First-principles data

compound & space group & functional & result \\
\hline
trigonal MoWTaP3 & P3m1 & PBEsol & unit cell volume 87.68 Å³; number of formula units Z 1 \\
cubic Fe2CoO4 & Fd-3m & PBEsol & cell volume (56 atoms) 521.0 Å³ \\